r2SCAN predicts that HfAgGa2 [P4/mmm] has a Hf 5d partial density of states at the Fermi level per eV per Hf atom of 0.68, an Ag 4d partial density of states at the Fermi level per eV per Ag atom of 0.071, a Ga 4s partial density of states at the Fermi level per eV per Ga atom of 0.020 and a Ga 4p partial density of states at the Fermi level per eV per Ga atom of 0.16.
r2SCAN gives Pd₆Ti₅Sc [Immm] a Sc 3d partial density of states at the Fermi level per eV per Sc atom of 0.64, a Ti 3d partial density of states at the Fermi level per eV per Ti atom of 1.29 and a Pd 4d partial density of states at the Fermi level per eV per Pd atom of 0.28.
r2SCAN gives PdRhZr [Cmmm] a Zr 4d partial density of states at the Fermi level per eV per Zr atom of 0.26, a Rh 4d partial density of states at the Fermi level per eV per Rh atom of 0.26 and a Pd 4d partial density of states at the Fermi level per eV per Pd atom of 0.075.
r2SCAN predicts that Sn₂IrNiMg₂Li₂ [P4̄m2] has a Ni 3d partial density of states at the Fermi level per eV per Ni atom of 0.51, an Ir 5d partial density of states at the Fermi level per eV per Ir atom of 0.60, a Sn 5s partial density of states at the Fermi level per eV per Sn atom of 0.038 and a Sn 5p partial density of states at the Fermi level per eV per Sn atom of 0.57.
r2SCAN predicts that Sc₄CO₃ [Pm3̄m] has a Sc 3d partial density of states at the Fermi level per eV per Sc atom of 0.51, a C 2p partial density of states at the Fermi level per eV per C atom of 0.093 and an O 2p partial density of states at the Fermi level per eV per O atom of 0.047.
r2SCAN gives Al₂Pt₉Sb [P4/mmm] a Pt 5d partial density of states at the Fermi level per eV per Pt atom of 0.57, an Al 3p partial density of states at the Fermi level per eV per Al atom of 0.025, a Sb 5s partial density of states at the Fermi level per eV per Sb atom of 0.002 and a Sb 5p partial density of states at the Fermi level per eV per Sb atom of 0.082.
r2SCAN gives TlLa₃C [Pm3̄m] a La 5d partial density of states at the Fermi level per eV per La atom of 0.46, a La 4f partial density of states at the Fermi level per eV per La atom of 0.073, a Tl 6s partial density of states at the Fermi level per eV per Tl atom of 0.006, a Tl 6p partial density of states at the Fermi level per eV per Tl atom of 0.62 and a C 2p partial density of states at the Fermi level per eV per C atom of 0.42.
r2SCAN predicts that Tl₃Pr₅ [I4/mcm] has a Pr 5d partial density of states at the Fermi level per eV per Pr atom of 0.80, a Tl 6s partial density of states at the Fermi level per eV per Tl atom of 0.017 and a Tl 6p partial density of states at the Fermi level per eV per Tl atom of 0.40.
r2SCAN predicts that TiHf₃N [C2/m] has a Hf 5d partial density of states at the Fermi level per eV per Hf atom of 0.98, a Ti 3d partial density of states at the Fermi level per eV per Ti atom of 1.30 and a N 2p partial density of states at the Fermi level per eV per N atom of 0.059.
r²SCAN+rVV10 gives Ba2La3Te6 [C2/m] a Ba 5d partial density of states at the Fermi level per eV per Ba atom of 0.43, a La 5d partial density of states at the Fermi level per eV per La atom of 0.72, a La 4f partial density of states at the Fermi level per eV per La atom of 0.078, a Te 5s partial density of states at the Fermi level per eV per Te atom of 0.001 and a Te 5p partial density of states at the Fermi level per eV per Te atom of 0.041.
r2SCAN predicts that SnPt₄La₂Sb₃ [P4̄m2] has a La 5d partial density of states at the Fermi level per eV per La atom of 0.52, a La 4f partial density of states at the Fermi level per eV per La atom of 0.12, a Pt 5d partial density of states at the Fermi level per eV per Pt atom of 0.26, a Sn 5s partial density of states at the Fermi level per eV per Sn atom of 0.11, a Sn 5p partial density of states at the Fermi level per eV per Sn atom of 0.32 and a Sb 5s partial density of states at the Fermi level per eV per Sb atom of 0.051.
r2SCAN predicts that BaAu6Al4 [P1] has a Ba 5d partial density of states at the Fermi level per eV per Ba atom of 0.36, an Au 5d partial density of states at the Fermi level per eV per Au atom of 0.058 and an Al 3p partial density of states at the Fermi level per eV per Al atom of 0.33.